Calculated properties

Fe2In3GaSe8 [C2]
functional: PET-OMat-S (machine-learned potential)
bulk modulus: 29 GPa